Calculated properties

## RbCaVF6 (space group Imma)
r2SCAN+U results
net magnetic moment: 2.00 μB per formula unit

## Cu₂MnTi₃Se₈ (space group R-3m, No. 166)
r²SCAN results
magnetic moment per formula unit: 4.97 μB

## Mg2InTaO6 (space group R3)
r²SCAN results
magnetic moment: 0.00 μB/formula unit

## Ba₃ZnO₄ (space group Pnma, No. 62)
r2SCANh results
M_tot per f.u.: 0.00 μB

## Mg₂InBi₂ (space group P-3m1, No. 164)
r²SCAN results
total spin moment: 0.00 μB/formula unit

## KYbSiS₄ (space group P2₁, No. 4)
vdW-DF-cx results
net moment: 0.88 μB/formula unit

## NiGaGe (space group F-43m, No. 216)
r²SCAN results
total spin moment: 0.00 μB per formula unit

## HfTaCo₆Al₄ (space group Pmm2, No. 25)
GGA-PBE results
remark: another spin order may be lower
total spin moment: 2.94 μB/formula unit

## Li₂AgRuCl₈ (space group P2/m, No. 10)
r²SCAN results
net magnetic moment: 0.00 μB per formula unit

## Ta3Fe4Os2Al3 (space group I4/mmm)
r²SCAN results
magnetic moment: 0.00 μB/formula unit

## CrTiZrN3 (space group Imm2)
GGA-PBEsol results
remark: another spin order may be lower
magnetic moment per formula unit: 2.20 μB

## Ba2CuAlF9 (space group P21)
r2SCAN+U results
magnetic moment: 1.00 μB per formula unit

## Pd₂Te (space group Cmc2₁, No. 36)
r²SCAN results
net moment per formula unit: 0.00 μB

## SmZn₄ (space group C2/m, No. 12)
GGA-PBE results
remark: 4f moments left out
magnetic moment per formula unit: 0.00 μB

## Au2As2O7 (space group Imm2)
r²SCAN results
net magnetic moment: 0.00 μB per formula unit

## PdCr₂F₈ (space group P-1, No. 2)
r2SCAN+U results
net moment per formula unit: 0.00 μB